1. Zr5Te3S in Cm, No. 8: PET-OMat-S (machine-learned potential) cell volume V (Z = 2) 433.5 Å³, volume per atom 24.08 Å³
2. Mg2ZnO3 in C2/c, No. 15: ωB97X cell volume V (24 atoms) 230.6 Å³
3. RhPdO2 delafossite: HSE cell volume V (hexagonal axes, 12 atoms) 142.6 Å³
4. Ga8PAs7 in Cm, No. 8: GGA-PBE cell volume V (32 atoms) 747.2 Å³
5. Cu2Au12Zn5 in C2/m, No. 12: r²SCAN cell volume V (38 atoms) 631.2 Å³, volume per atom 16.61 Å³
6. chalcopyrite InAlAs2: r²SCAN+rVV10 cell volume V (16 atoms) 402.9 Å³
7. Fe2NiPtB4 in Pm, No. 6: MACE-MPA-0 (machine-learned potential) cell volume V (8 atoms) 69.69 Å³
8. LuIr2In in Fm-3m, No. 225: r²SCAN cell volume V (Z = 4) 280.0 Å³, volume per atom 17.50 Å³
9. Mn2VTe5 in P-1, No. 2: r²SCAN+rVV10 cell volume V (Z = 2) 437.6 Å³
10. RbLuO2 in R-3m, No. 166: r²SCAN cell volume V (hexagonal axes) 194.9 Å³, number of atoms in the cell 12, volume per atom 16.24 Å³
11. TaW3 in Fm-3m, No. 225: PW91 cell volume V (16 atoms) 265.3 Å³
12. BaMg2Ag2 in I4/mmm, No. 139: GGA-PBE cell volume V (10 atoms) 278.8 Å³
13. rutile SnO2 in P42/mnm: GGA-PBEsol cell volume V (Z = 2) 73.29 Å³
14. Li2CaOSe in P4/mmm, No. 123: SevenNet-l3i5 (machine-learned potential) cell volume V (5 atoms) 79.07 Å³
15. Ta4CN3 in Pmm2, No. 25: MACE-MPA-0 (machine-learned potential) cell volume V (8 atoms) 88.27 Å³
16. Cu2NiSnO4 in P2/m, No. 10: r²SCAN+U cell volume V (Z = 1) 97.28 Å³, volume per atom 12.16 Å³